DFT results

Crystal & Symmetry & Theory & Result \\
\hline
alpha-mercurous molybdate & C2/c, #15 & r²SCAN+D4 & volume of the conventional unit cell (28 atoms) 453.0 Å³; volume per atom 16.18 Å³ \\
CaPd$_{2}$SiAs & I4mm, #107 & TM & volume of the conventional unit cell (10 atoms) 175.9 Å³ \\
Cu3PSe4 & P-43m & r2SCAN & volume of the conventional unit cell (8 atoms) 164.2 Å³ \\
HfMn$_{6}$GaSn$_{5}$ & P$\bar{6}$m2, #187 & r2SCAN & volume of the conventional unit cell (Z = 1) 233.9 Å³ \\